DFT results

| formula | method | maximum theoretical power conversion efficiency (PCE) of a solar absorber layer 100 nm thick [%] |
|---|---|---|
| double perovskite WMnCa2O6 | an independent-particle absorption spectrum (r2SCAN+U) | 10.1 |